Calculated properties

With DFT-HSE06, we obtain for AgAuTe (space group Cmcm) a unit cell volume of 337.0 Å³ and a number of atoms in the cell of 12. Calculations on ScZnAl$_2$ (space group Cmcm, #63) with DFT-r2SCAN yield a unit cell volume of 269.1 Å³ and a number of formula units Z of 4. With DFT-HSE06, we obtain for rhombohedral LaFeO$_3$ (space group R$\bar{3}$c, #167) a unit cell volume (hexagonal axes, 30 atoms) of 361.8 Å³ and a volume per atom of 12.06 Å³. With DFT-r2SCAN, we obtain for Ta$_2$NbSb (space group Ama2, #40) a unit cell volume of 293.8 Å³ and a number of formula units Z of 4. Calculations on Sr$_2$HFCl$_2$ (space group P$\bar{4}$m2, #115) with DFT-PBEsol yield a unit cell volume of 114.0 Å³ and a number of atoms in the cell of 6. Calculations on AgRhSi$_2$ (space group P2$_1$/m, #11) with PET-OMat-S (machine-learned potential) yield a unit cell volume (8 atoms) of 127.9 Å³. With r²SCAN+rVV10, we obtain for K2TlSnBr6 (space group P21/c) a unit cell volume of 686.4 Å³ and a number of atoms in the cell of 20. With DFT-PBEsol, we obtain for Zr$_3$MnAl$_3$Si$_2$ (space group P$\bar{6}$2m, #189) a unit cell volume of 147.0 Å³ and a number of atoms in the cell of 9. With PET-OMAD-S (machine-learned potential), we obtain for Ba$_2$InPO$_6$ (space group P4/mmm, #123) a unit cell volume of 131.2 Å³ and a number of formula units Z of 1. Calculations on W$_4$FeCoB$_4$ (space group P4/mnc, #128) with DFT-r2SCAN yield a unit cell volume of 207.6 Å³ and a number of atoms in the cell of 20. With DFT-r2SCAN, we obtain for Sr$_2$AuP (space group R$\bar{3}$m, #166) a unit cell volume (hexagonal axes, Z = 3) of 378.4 Å³ and a volume per atom of 31.53 Å³. With DFT-PBEsol, we obtain for InI (space group P6$_3$/mmc, #194) a unit cell volume of 199.0 Å³ and a number of formula units Z of 2. With SevenNet-l3i5 (machine-learned potential), we obtain for Ca$_6$IrO (space group P$\bar{3}$1m, #162) a unit cell volume of 263.6 Å³, a number of atoms in the cell of 8 and a volume per atom of 32.96 Å³. Calculations on 2H-GaSb with MACE-MPA-0 (machine-learned potential) yield a unit cell volume of 118.9 Å³ and a number of atoms in the cell of 4. With r²SCAN+U, we obtain for CoCm2(SO4)2(TeO3)2 (space group P-1) a unit cell volume of 301.1 Å³, a number of atoms in the cell of 21 and a volume per atom of 14.34 Å³. With DFT-r2SCAN, we obtain for SrRh2Sn2 (space group P4/nmm) a unit cell volume (Z = 2) of 221.7 Å³ and a volume per atom of 22.17 Å³. With rev-vdW-DF2, we obtain for Y$_2$PdTe (space group R3m, #160) a unit cell volume (hexagonal axes, Z = 3) of 326.5 Å³ and a volume per atom of 27.21 Å³. Calculations on As2Te (space group P-3m1) with r²SCAN+rVV10 yield a unit cell volume (Z = 3) of 232.0 Å³. With PET-OMat-S (machine-learned potential), we obtain for Hf$_2$BiN (space group P6$_3$/mmc, #194) (remark: doubtful: it relaxed to a cell whose proportions differ from the given one's by over 8%) a unit cell volume (Z = 2) of 142.7 Å³. With DFT-r2SCAN, we obtain for VHfCN (space group R3m) a unit cell volume (hexagonal axes) of 124.8 Å³ and a number of atoms in the cell of 12. With DFT-HSE06, we obtain for ScAuAg2 (space group I4/mmm) a unit cell volume of 145.1 Å³, a number of atoms in the cell of 8 and a volume per atom of 18.14 Å³. Calculations on rosiaite-type PbSb$_2$O$_6$ with SevenNet-l3i5 (machine-learned potential) yield a unit cell volume (9 atoms) of 137.6 Å³. With DFT-HSE06, we obtain for Ca2Al3 (space group Immm) a unit cell volume (10 atoms) of 246.9 Å³. With rMS-RPBEl, we obtain for Au4Sn2BiSb (space group I-4m2) a unit cell volume of 375.6 Å³ and a number of atoms in the cell of 16. Calculations on Pd8CuAg (space group P4/m) with MACE-MPA-0 (machine-learned potential) yield a unit cell volume of 154.3 Å³, a number of formula units Z of 1 and a volume per atom of 15.43 Å³. With DFT (LDA), we obtain for Na$_2$CaPbCl$_6$ (space group R3, #146) a unit cell volume (hexagonal axes, Z = 3) of 762.6 Å³. Calculations on Sn$_4$SeS$_3$C$_4$N$_4$F$_4$ (space group Pm, #6) with optPBE-vdW yield a unit cell volume of 414.9 Å³ and a number of formula units Z of 1. Calculations on MgY2Te4 (space group P-6m2) with DFT-r2SCAN yield a unit cell volume of 282.8 Å³ and a number of atoms in the cell of 7. Calculations on CuPtF$_6$ (space group P$\bar{3}$1c, #163) with DFT-r2SCAN yield a unit cell volume of 190.4 Å³ and a number of formula units Z of 2. With DFT-r2SCAN, we obtain for LiAgIn$_2$Te$_4$ (space group I$\bar{4}$2m, #121) a unit cell volume of 536.0 Å³, a number of formula units Z of 2 and a volume per atom of 33.50 Å³. With DFT-PBEsol, we obtain for Sr2YN2 (space group R-3m) a unit cell volume (hexagonal axes, Z = 3) of 326.6 Å³. Calculations on Ca$_4$Ir$_2$PdPtN$_4$ (space group Fmmm, #69) with PET-OMat-S (machine-learned potential) yield a unit cell volume of 819.4 Å³ and a number of formula units Z of 4.